| compound | symmetry | case | theory | remark | result | lab value |
|---|---|---|---|---|---|---|
| Ba2Mg2P3 | C2/m | - | r2SCAN and r2SCAN+rVV10 | - | electronic permittivity 8.12; ionic permittivity 8.39; refractive index 2.85; birefringence 0.052; reflectance below the gap 0.231; electronic polarisability 31.0 Å³ per formula unit | - |
| W4SiB | P4/mcc | - | r²SCAN | - | elastic constant (C11) 528 GPa; elastic constant (C12) 217 GPa; elastic constant (C13) 218 GPa; elastic constant (C33) 506 GPa; elastic constant (C44) 163 GPa; elastic constant (C66) 183 GPa | - |
| a-Si–Al–Y–O (23 at.% Si, 9.6 at.% Al, 2.8 at.% Y and 64.6 at.% O) | - | - | HSE06 | a learned potential made the glass | calculated gap with tail states 5.870 eV | - |
| ZnSb | P-1 | - | r²SCAN | - | density 5.924 g/cm³; mean distance to the nearest neighbour 2.629 Å; lattice constant a 4.483 Å; lattice constant b 4.508 Å; lattice constant c 6.377 Å; mean distance from the Sb site to its 5 nearest neighbours 2.763 Å | ZnSb (Pbca): density = 6.38 g/cm³ |
| Hf2Ni2Al | P4/mbm | - | r²SCAN | - | elastic constant (C11) 231 GPa; elastic constant (C12) 117 GPa; elastic constant (C13) 123 GPa; elastic constant (C33) 221 GPa; elastic constant (C44) 87.1 GPa; elastic constant (C66) 78.7 GPa | - |
| BaCuInSe3 | Cmcm | - | r2SCAN+rVV10 | - | electrons per atom (filled shells, In 5p) 1.6; electrons per atom (filled shells, Se 4p) 4.9; band centre from the valence band top (filled shells, Se 4p) -2.78 eV | - |
| TcO2 (technetium dioxide) | P21/c | - | r²SCAN | - | highest mode slope 5.0 cm-1/GPa; highest mode Gruneisen parameter 1.27; bulk modulus 197 GPa | - |
| NaSb | P21/c | mobile electrons | HSE06 + SOC | - | highest power factor over relaxation time (with a coefficient of at least 100 microvolt per K, 300 K) 4.8 ×10¹⁰ W/(m K² s) | - |
| MgAu5Sn | P4/mmm | - | HSEsol | - | volume 18.9 Å³ per atom | - |
| hexagonal Ru(0001) on a cubic SrTiO3(100) substrate, coincidence cell 2 | - | - | r2SCAN+rVV10 with HSE06 band edges | this method failed a lab check: a barrier's change between two metals on one substrate | electron barrier 0.360 eV; hole barrier 2.98 eV | Ru on SrTiO3: Schottky barrier for electrons = 1.5 eV (film, approximate, internal photoemission) |
| CsBiO2 | C2/c | - | HSE06 | - | calculated band gap 3.39 eV | - |
| Tl3MnV2F9 | P-3m1 | - | HSE06 | - | sizes of the largest moments within atomic spheres (Mn) 4.28 μB; sizes of the largest moments within atomic spheres (V) 2.29 μB | - |
| BaPdCuGa | R3m | - | LDA | doubtful: it includes the strain energy of another functional's geometry | formation energy -0.44 eV per atom | - |
| LaIrSbO | P4/nmm | - | r²SCAN | - | mean Bader charge (La) 1.98 e; mean Bader charge (Ir) -0.75 e; mean Bader charge (Sb) 0.14 e; mean Bader charge (O) -1.36 e | - |
| Ga5P3As2 | C2 | - | PBEsol | - | hole mass (harmonic mean over directions) 0.161 m_e | - |
| Rb3MgNi2F9 | P-3m1 | - | r2SCAN+U | - | electron density of states mass 14 m_e; effective density of conduction states at 300 K 1.3e+21 per cm³; distance to the next conduction band of its spin 0.06 eV; hole density of states mass 45 m_e; effective density of valence states at 300 K 7.7e+21 per cm³; distance to the next valence band of its spin 0.00 eV | - |
| InAsSe3 | Cmc21 | selenium-on-indium antisite defect, at the chemical potential limit most favorable to the defect | r2SCAN+rVV10 with HSE06 band edges | further charges may be stable | formation energy with Fermi level at valence band top (charge +1) 0.50 eV; formation energy with Fermi level at valence band top (charge 0) 1.17 eV; formation energy with Fermi level at valence band top (charge -1) 1.83 eV | - |
| α-zirconium diiodide | - | - | r2SCAN+rVV10 | without LO-TO splitting | highest zone-center phonon frequency 236 cm⁻¹ | - |
| Re3N | P-6m2 | - | PBEsol + SOC | - | superconducting temperature at other mu star (0.10) 2.2 K; superconducting temperature at other mu star (0.16) 0.55 K | - |
| TiGeO4 | I-4m2 | (001) in-plane biaxial strain of -2% | LDA | - | energy relative to the unstrained cell 8.213 meV/atom; mean in-plane stress, positive in tension -6.106 GPa | - |
| BaYIn2 | P4/mmm | - | r²SCAN | - | reflectance (450 nm) 54 %; reflectance (550 nm) 61 %; reflectance (633 nm) 62 %; reflectance (650 nm) 62 % | - |
| TaRuPt2 | P4/mmm | - | r²SCAN | - | volume 15.1 Å³ per atom | - |
| (100)-oriented AuCrTe4 surface | P2/m | Te termination above Te and AuCr | r2SCAN+rVV10 | - | outer atoms move out from slab middle (Te) 0.04 Å | - |
| La2IrGa8 | P4/mmm | - | r²SCAN | - | states at the Fermi level per eV per atom of its element (La 5d) 0.40; states at the Fermi level per eV per atom of its element (La 4f) 0.11; states at the Fermi level per eV per atom of its element (Ir 5d) 0.30; states at the Fermi level per eV per atom of its element (Ga 4s) 0.056; states at the Fermi level per eV per atom of its element (Ga 4p) 0.24 | - |
| cubic CaS(100)/tetragonal Zn3P2(001) interface | - | - | r2SCAN+rVV10 | - | work of separation 0.695 J/m²; shortest distance across 2.38 Å; interface dipole -0.711 eV | - |
| Y2Co2Zn3 | C2/m | - | r²SCAN | - | electrons per atom (filled shells, Y 4d) 2.5; band centre from the Fermi level (filled shells, Y 4d) -1.99 eV; electrons per atom (filled shells, Co 3d) 7.9; band centre from the Fermi level (filled shells, Co 3d) -1.92 eV; electrons per atom (filled shells, Zn 3d) 10; band centre from the Fermi level (filled shells, Zn 3d) -7.33 eV | - |
| La3Ag4Si2 | C2/m | - | r²SCAN | - | volume 24.1 Å³ per atom | - |
| K2MgF4 | I4/mmm | - | r²SCAN | - | field gradient Vzz (K) -0.62 ×10²¹ V/m²; field gradient's asymmetry (K) 0.00; quadrupole coupling size (K) 0.905 MHz; highest NQR line (K) 0.453 MHz; field gradient Vzz (Mg) -0.23 ×10²¹ V/m²; field gradient's asymmetry (Mg) 0.00 | - |
| Cu2HgSiTe2Se2 | C2 | temperature: 300 | HSE06 | - | lattice thermal conductivity along c at 300 K by the Boltzmann equation in HSE06 1.66 W/(m K) | - |
| MgSb2Se4 | C2/m | holes in the valence band | HSE06 + SOC | - | highest power factor over relaxation time (with a coefficient of at least 100 microvolt per K, 300 K) 4.9 ×10¹⁰ W/(m K² s); highest power factor over relaxation time (with a coefficient of at least 100 microvolt per K, 600 K) 17 ×10¹⁰ W/(m K² s) | - |
| hexagonal Nb2GaC(0001)/cubic TaN(100) interface | - | - | r2SCAN+rVV10 | - | work of separation 3.68 J/m²; shortest distance across 2.07 Å; contact potential 1.65 eV | - |
| CaCuAl4 | Cmcm | - | r²SCAN | - | unscreened plasma energy of free electrons 4.82 eV; least unscreened plasma energy over polarisations 3.67 eV; lowest plasmon 14.32 eV; plasmonic quality −ε1/ε2 at 633 nm 0.12; sunlight absorbed by an opaque piece 33 %; daylight through a 10 nm film 13 % | - |